DFT results

Task: estimate the PBEsol result for Ga4PAsSb2 (Pmm2).
Answer: conventional cell volume 198.3 Å³, number of atoms in the cell 8 and volume per atom 24.79 Å³

Q: What does MACE-MPA-0 (machine-learned potential) give for Cd2SrK2S4 (C2/m)?
A: The conventional cell volume is 515.5 Å³, the number of atoms in the cell is 18 and the volume per atom is 28.64 Å³.

Q: What does PBE give for tetragonal CrKF3?
A: The conventional cell volume is 308.0 Å³, the number of atoms in the cell is 20 and the volume per atom is 15.40 Å³.

Q: What does PBEsol give for Al2GaP2N (Imm2)?
A: The conventional cell volume is 200.3 Å³ and the number of atoms in the cell is 12.

Q: What does r²SCAN give for Sr4AgO6 (C2/c)?
A: The conventional cell volume (44 atoms) is 680.2 Å³.

Q: What does vdW-DF-cx give for tetragonal ZrO2?
A: The conventional cell volume (6 atoms) is 67.36 Å³ and the volume per atom is 11.23 Å³.

Q: What does r2SCANh give for MoMgSrCdO6 (F-43m)?
A: The conventional cell volume (40 atoms) is 474.9 Å³ and the volume per atom is 11.87 Å³.

Task: estimate the SevenNet-l3i5 (machine-learned potential) result for CrO (P-62m) (remark: not the ground state).
Answer: conventional cell volume (Z = 3) 67.73 Å³